Calculated properties

Compound	Symmetry	System	Theory	Result
AgSc2AsSe2	I-4m2	on the lattice of AgGa2AsSe2	DFT (PBEsol)	lowest optical phonon at the zone centre (negative if imaginary) -49.42 cm⁻¹
Cs3Ge2I4Cl3	Imm2	-	r²SCAN+rVV10	energy above hull 44 meV/atom; cohesive energy 3.00 eV/atom; density 4.17 g/cm³; formation energy with spin-orbit coupling -1.311 eV/atom
Ba3Sn2	P4_32_12	-	DD-r²SCANH with spin-orbit coupling	excess of the least direct gap over the band gap by DD-r2SCANH 0.13 eV
NaPbTi2O6	C2/c	-	r2SCAN meta-GGA	field gradient Vzz (Ti) 2.52 ×10²¹ V/m²; field gradient's asymmetry (Ti) 0.87; quadrupole coupling size (Ti) 15.1 MHz; highest NQR line (Ti) 2.97 MHz